Crystal  Symmetry  Functional  Remark  Total magnetic moment [μB/formula unit]
rhombohedral Sr2Zn2SnN4 (strontium zinc tin nitride)  R-3m  DFT-r2SCAN  -  0.00
orthorhombic LiMn3F7 (lithium manganese fluoride)  Cmcm  r2SCAN+U  -  0.00
rhombohedral Zn2SnO4 (zinc tin oxide)  R-3  DFT-HSE06  -  0.00
tetragonal LuAgTe2 (lutetium silver telluride)  I41/amd  r2SCAN+rVV10  -  0.00
tetragonal La-Pd-Hg compound LaPd5Hg2  I4/mmm  DFT-r2SCAN  -  0.00
cubic CsBaP (cesium barium phosphide)  F-43m  r2SCAN+rVV10  -  0.00
D022 Pd3In  -  DFT-r2SCAN  -  0.00
orthorhombic Ca2Pt2Si (calcium platinum silicide)  Fdd2  DFT-r2SCAN  -  0.00
orthorhombic Ba-Au-In compound Ba2AuIn5  Amm2  DFT-r2SCAN  -  0.00
cubic Rb2NaAsF6  Fm-3m  DFT-HSE06  -  0.00
monoclinic Na2Mn2Nb4O13 (sodium manganese niobium oxide)  C2/m  DFT-r2SCAN  -  0.00
Li2MnSiSe4  I-42m  AK13  another spin order may be lower  5.00
tetragonal V-Ru-Ir compound V5Ru4Ir  P4/mmm  DFT-r2SCAN  -  1.85
tetragonal GdScSb (gadolinium scandium antimonide)  P4/nmm  r2SCAN+rVV10  -  0.47
tetragonal Ho-Fe-Al compound HoFe4Al8  I4/mmm  DFT-r2SCAN  4f moments left out  7.00
tetragonal Ce-Mg-Ga compound CeMgGa3  I-4m2  r2SCAN+rVV10  the magnetic order is undecided  0.00
ZrFeNi3Pd  R3m  DFT-PBEsol  another spin order may be lower  3.73
hexagonal Ba2PdNiSb2 (barium palladium nickel antimonide)  P-6m2  HISS  doubtful: the run may have ended in a false, metastable or unconverged electronic or spin state  0.35
BaCaMn2O6  Fm-3m  DFT-PBE  not the ground state  6.00
orthorhombic MoRuGa2Si2 (molybdenum ruthenium gallium silicide)  F222  DFT-r2SCAN  -  0.00
triclinic Li6InN3 (lithium indium nitride)  P-1  r2SCANh  -  0.00
orthorhombic Cs2HgNpCl6 (cesium mercury neptunium chloride)  Pmmn  r2SCAN+rVV10  -  3.0
tetragonal La2SnTe3 (lanthanum tin telluride)  P-4m2  HSEsol  -  0.00
trigonal HgZn2F6 (mercury zinc fluoride)  P-31m  r2SCAN+rVV10  -  0.00
HfTiMnC  I4mm  DFT-r2SCAN  -  1.6
monoclinic LiTiO(AsO4)  P21/c  r2SCAN+rVV10  -  0.00
Ge2Cu3ZnO6  P4mm  r2SCAN+rVV10  doubtful; another spin order may be lower  0.66
rhombohedral CoRhO3 (cobalt rhodium oxide)  R3c  DFT-r2SCAN  -  0.00
trigonal GeSi13C14  P3  r2SCAN+rVV10  -  0.00
tetragonal Co-Cu-Be compound Co3Cu5Be2  P4/mmm  DFT-r2SCAN  -  0.13
hexagonal Mn-Bi compound MnBi  P63/mmc  LAK  -  3.81
monoclinic CoFeGe2O6  C2/c  r2SCAN+U  -  0.00